DFT results

* C₈H₈Br₂CoN₂S₂ [C2/c]: r2SCAN+rVV10 magnitude of C_Q(Co) 55.6 MHz, highest nuclear quadrupole resonance frequency of cobalt 10.9 MHz, sulfur electric field gradient (V_zz) 17.6 ×10²¹ V/m², sulfur electric field gradient (EFG) asymmetry parameter 0.46, magnitude of C_Q(S) 29.6 MHz, highest nuclear quadrupole resonance frequency of sulfur 15.3 MHz
* TiPd3In [C2/c]: r2SCAN magnitude of C_Q(In) 41.8 MHz, highest nuclear quadrupole resonance frequency of indium 6.65 MHz